First-principles data

Sr3Pd7Ag2 (space group R-3m); DFT (r2SCAN); permittivity at 633 nm (ε1): -3.8; permittivity at 633 nm (ε2): 22
Y2ZnGa3 (space group Pmm2); DFT (r2SCAN); permittivity at 633 nm (ε1): -0.22; permittivity at 633 nm (ε2): 13